Calculated properties

Compound  Symmetry  System  Method  Remark  Result
NbP2S6  P1  at 600 K  r²SCAN+rVV10  -  lattice thermal conductivity along the a axis 2.5 W/(m·K); lattice thermal conductivity along the b axis 2.5 W/(m·K); lattice thermal conductivity along the c axis 1.1 W/(m·K)
Zn2NiTeO6  C2/c  -  r²SCAN+U  elastically unstable  stiffness matrix element C11 262 GPa; stiffness matrix element C12 90.9 GPa; stiffness matrix element C13 89.1 GPa; stiffness matrix element C22 266 GPa; stiffness matrix element C23 107 GPa; stiffness matrix element C33 248 GPa
neptunium boride NpB12  Fm-3m  -  r²SCAN  -  plasma energy 3.91 eV; root mean square (RMS) electron velocity on the Fermi surface 3.99 ×10⁵ m/s; λ × ρ_0 16.7 ×10⁻¹⁶ Ω m²; charge-current spin polarization P_j -60 %
monoclinic HfO2  -  nearest-neighbor Si_Hf–Ca_Hf pair  HSE06  some electrons of Ca_Hf–Si_Hf(-4) may be the host's own; Ca_Hf–Si_Hf(-4) may not be converged; some electrons of Si_Hf(-2) may be the host's own  complex binding energy for Ca_Hf′′ + Si_Hf′′ ⇌ (Ca_Hf-Si_Hf)′′′′ (energy cost of separating the pair) -0.35 eV
LuCo4B4  P42/nmc  -  r²SCAN  -  bulk modulus K 243 GPa
lithium ruthenium boride LiRu2B2  P4/mbm  -  r²SCAN  -  enthalpy of formation -0.36 eV atom⁻¹
Ba-Mg-Pd compound BaMg5Pd2  Immm  -  r²SCAN  -  bulk modulus K 42 GPa
indium tin selenide In4SnSe8  R3m  at 300 K  r²SCAN+rVV10  -  frequency at which the normalised accumulated lattice thermal conductivity reaches 50% 22 cm^-1; frequency at which the normalised accumulated lattice thermal conductivity reaches 90% 60 cm^-1
hafnium cobalt germanide HfCo4Ge6  I-42m  -  r²SCAN  -  V/N 14.6 Å^3/atom
Zr-Ni-Ga-Bi compound Zr2Ni2GaBi  I-42d  -  r²SCAN  -  Fröhlich coupling constant α for holes 0.254; polaronic binding energy of a hole 7.7 meV; polaron-renormalized hole effective mass 1.2 mₑ; ⟨ħω_LO⟩ 30 meV
BeCN2  I-4m2  Be_i  DD-RSH-CAM  -  (0/2+) CTL above the VBM 2.35 eV; (0/2+) CTL below the CBM 4.12 eV
Na4Si2Se5  P-1  -  r²SCAN  -  enthalpy of formation -1.06 eV atom⁻¹